Formula & Symmetry & System & Functional & Remark & Result \\
\hline
orthorhombic mercuric oxide & - & CB electrons & r2SCAN with spin–orbit coupling & - & Seebeck coefficient at 900 K and a carrier concentration of 1e+18 cm⁻³ -702 μV K⁻¹; Seebeck coefficient at 900 K and a carrier concentration of 1e+19 cm⁻³ -506 μV K⁻¹; Seebeck coefficient at 900 K and a carrier concentration of 1e+20 cm⁻³ -308 μV K⁻¹; Seebeck coefficient at 900 K and a carrier concentration of 1e+21 cm⁻³ -110 μV K⁻¹ \\
sodium strontium beryllium fluoride (Na$_{2}$SrBe$_{2}$F$_{8}$) & R-3m, No. 166 & - & HSE06+BSE & - & binding energy E$_{b}$ of the lowest-energy direct exciton 1.715 eV; lowest bright exciton energy 7.649 eV; real part of the complex refractive index at 589 nm with excitonic effects 1.452 \\
SnPtS4 & Imma & on the lattice of SnPtSe4 & SCAN & - & hole effective mass (harmonic mean over directions) 0.886 mₑ \\
intermetallic Re$_{3}$Fe$_{2}$ & P4$_{1}$32, No. 213 & - & r2SCAN & - & mean atoms-in-molecules (AIM) charge on Re -0.08 e; mean atoms-in-molecules (AIM) charge on Fe 0.11 e \\
Nd3WO6(BO3) & P63 & - & r2SCAN & - & optical dielectric constant calculated with r2SCAN 4.15 \\
NaFePO$_{4}$F & Pbcn, No. 60 & - & r2SCAN+U & - & maximum local spin magnetic moment μ$_{spin}$ within a sphere 3.98 μB; energy change from the most favourable altermagnetic order to the most favourable competing order -6.2 meV per magnetic atom \\
K$_{3}$AsS$_{3}$ (potassium thioarsenite) & P2$_{1}$3, No. 198 & T/K = 300 & r2SCAN+rVV10 & - & frequency below which phonons contribute 50% of κ$_{L}$ 28 cm-1; frequency below which phonons contribute 90% of κ$_{L}$ 117 cm-1 \\
Fe2SnCl8 & C2/m & - & HSE06 & - & max. abs. magnetic moment per Fe atom (within atomic spheres) 3.89 μB; max. abs. magnetic moment per Cl atom (within atomic spheres) 0.18 μB \\
Ti$_{2}$SeS & P-6m2, No. 187 & - & r2SCAN & - & calculated band gap E$_{g}$ 0.00 eV \\
bismuth mercury fluoride (Bi$_{2}$HgF$_{12}$) & P-1, No. 2 & - & r2SCAN+rVV10 & - & calculated direct band gap 2.27 eV; bandgap calculated with spin–orbit coupling (SOC) 2.15 eV \\
AcVO4 & I41/a & - & HSE06 & - & calculated direct band gap 4.92 eV \\
magnesium rhodium germanide (Mg$_{2}$Rh$_{2}$Ge) & C2/m, No. 12 & - & PBEsol+DMFT & - & highest long-lived on-site d-electron moment in the paramagnetic (PM) phase 0.044 μB; largest equal-time local magnetic moment of any d shell 1.051 μB; ratio of the quasiparticle effective mass to the band mass 1.056 \\
cobalt manganese aluminum oxide (CoMnAlO$_{4}$) & P4$_{1}$22, No. 91 & - & r2SCAN+U & - & formation energy relative to the convex hull 68 meV/atom; mass density 4.94 g/cm3 \\
molybdenum silicide (MoSi) & P4/nmm, No. 129 & - & HISS & without LO-TO splitting & maximum zone-center phonon frequency (no LO-TO splitting) 415 cm-1 \\
CuSbS3 & R-3 & - & HSE06+D3 & - & magnetic moment 0.00 μB per atom \\
TaRuPtCu & Pmmm & - & r2SCAN+rVV10 & - & formation enthalpy -0.42 eV/atom \\
As$_{2}$Se$_{3}$ (arsenic triselenide) & C2/m, No. 12 & Se$_{As}$, atomic position 4i: 0.12, 0, 0.43 & HSE06 & - & E(+/0) - E$_{VBM}$ 0.45 eV; E$_{CBM}$ - E(+/0) 0.56 eV; E(0/-) - E$_{VBM}$ 0.71 eV; E$_{CBM}$ - E(0/-) 0.30 eV \\
Ca3SiAs4 & Pnma & - & HSE06 & - & calculated direct band gap 1.74 eV; bandgap calculated with spin–orbit coupling (SOC) 1.73 eV \\
titanium iron antimonide (Ti$_{4}$Fe$_{5}$Sb$_{4}$) & P-43m, No. 215 & (210) face & r2SCAN & - & surface energy per unit area 1.58 J m-2 \\
lanthanum palladium germanide (LaPd$_{5}$Ge$_{2}$) & Immm, No. 71 & - & r2SCAN & - & mean atoms-in-molecules (AIM) charge on La 1.63 e; mean atoms-in-molecules (AIM) charge on Pd -0.40 e; mean atoms-in-molecules (AIM) charge on Ge 0.20 e \\
LiNaGeF$_{6}$ & P312, No. 149 & - & r2SCAN & - & electron DOS mass m$_{de}$ 0.70 mₑ; effective density of states in the conduction band at 300 K 1.5e+19 cm^-3; ΔE to next CB 4.51 eV; hole effective mass m$_{h}$* 32 mₑ; hole DOS effective mass 36 mₑ; N$_{V}$ (300 K) 5.4e+21 cm^-3 \\
MgTaGe & - & (001) film, about 14 Å thick (on the ordered crystal's own axes), with Cd for the outermost Mg & PBEsol+SOC & - & D(E) averaged from about 0.2 eV below to about 0.2 eV above E$_{F}$ 0.577 states/eV per atom \\
niobium germanide (Nb$_{5}$Ge$_{3}$) & I4/mcm, No. 140 & - & r2SCAN & - & average Bader volume of Nb 15.9 Å³; average Bader volume of Ge 18.2 Å³ \\
Ni5Si & Cmmm & +0.8% biaxial strain in the (001) plane & r2SCAN & - & magnetic moment 0.29 μB per atom \\
cadmium cobalt plutonium oxide (CdCoPuO$_{6}$) & P-31c, No. 163 & - & r2SCAN+U shifted to the HSE06 gap & - & n$_{o}$(589 nm) 2.77; index of refraction for c-polarized light (589 nm) 2.44 \\
MgZnHg4Se4Te2 & Cm & at 4 GPa & PET-MAD-S 1.6 (machine-learned potential) & - & lowest ω$_{opt}$(Γ) (< 0 if imaginary) 14.00 cm-1 \\
Na2HBO2 & Cmcm & - & r2SCAN & - & volume 11.3 Å^3/atom \\
KPb2LaCl8 & Pmmm & - & r2SCAN+rVV10 & - & hole effective mass along b 1.4 mₑ; m*$_{h}$,a 1.5 mₑ; m*$_{h}$,∥c 1.9 mₑ \\
amorphous aluminum hafnium oxide (Hf/(Al+Hf) = 0.35) & - & - & r2SCAN+rVV10 & a learned potential made the glass; this method failed its lab check; its conductivities tend to be low & κ at 300 K in the Allen-Feldman model 0.980 W/m-K; α(300 K) 0.390 mm²/s \\
ZnTe(110)/cubic CdS(110) junction & - & - & r2SCAN+rVV10 & - & separation work 1.06 J m-2; closest atomic contact across the interface 2.32 Å; interface dipole potential -0.0653 eV \\
platinum zinc phosphide (Pt$_{5}$ZnP) & P4/mmm, No. 123 & - & r2SCAN & - & ħω_ph at 50% of cumulative ρ(77 K) 9.5 meV \\
potassium thallium oxide (K$_{5}$Tl$_{3}$O) & Cmcm, No. 63 & - & r2SCAN shifted to the HSE06 gap & - & n$_{a}$(589 nm) 3.48; RI at 589 nm (along b) 2.18; index of refraction for c-polarized light (589 nm) 2.78 \\